{"formula": "TmScS3 (thulium scandium sulfide)", "sg": "No. 161", "xc": "r2SCAN", "remark": "4f moments left out", "magnetic moment [μB per formula unit]": 0.00}
{"formula": "KUVO6 (potassium uranium vanadium oxide)", "sg": "No. 67", "xc": "r²SCANh", "magnetic moment [μB per formula unit]": 0.00}
{"formula": "LaMgMnGe2 (lanthanum magnesium manganese germanide)", "sg": "No. 119", "xc": "r2SCAN", "magnetic moment [μB per formula unit]": 3.61}
{"formula": "Ba2LaTaO6 (barium lanthanum tantalum oxide)", "sg": "No. 14", "xc": "HSE06", "magnetic moment [μB per formula unit]": 0.00}
{"formula": "Y2Co15Ga2", "sg": "R-3m", "xc": "r2SCAN", "magnetic moment [μB per formula unit]": 23.84}
{"formula": "TiVO4 (titanium vanadium oxide)", "sg": "No. 20", "xc": "PBEsol", "magnetic moment [μB per formula unit]": 0.95}
{"formula": "CaGeH", "sg": "No. 129", "xc": "r2SCAN", "magnetic moment [μB per formula unit]": 0.00}
{"formula": "AgGaAl6 intermetallic", "sg": "No. 187", "xc": "r2SCAN", "magnetic moment [μB per formula unit]": 0.00}
{"formula": "MoPI", "sg": "No. 187", "xc": "PBE", "remark": "another spin order may be lower", "magnetic moment [μB per formula unit]": 0.96}
{"formula": "BaAu3GaS4", "sg": "I41/acd", "xc": "r2SCAN", "magnetic moment [μB per formula unit]": 0.00}
{"formula": "Cs5AsS4F2", "sg": "No. 38", "xc": "r²SCAN+rVV10", "magnetic moment [μB per formula unit]": 0.00}
{"formula": "Ba3Sc8In3S16 (barium scandium indium sulfide)", "sg": "No. 166", "xc": "r²SCAN+rVV10", "magnetic moment [μB per formula unit]": 0.00}
{"formula": "CdMn3O7 (cadmium manganese oxide)", "sg": "No. 148", "xc": "r2SCAN", "remark": "another spin order may be lower", "magnetic moment [μB per formula unit]": 9.00}
{"formula": "CaPdCl6 (calcium palladium chloride)", "sg": "No. 146", "xc": "r²SCAN+rVV10", "magnetic moment [μB per formula unit]": 0.00}
{"formula": "galena (PbS)", "sg": "Fm-3m", "xc": "optB86b-vdW", "magnetic moment [μB per formula unit]": 0.00}
{"formula": "TiNbO4 (titanium niobium oxide)", "sg": "No. 14", "xc": "WC", "magnetic moment [μB per formula unit]": 0.46}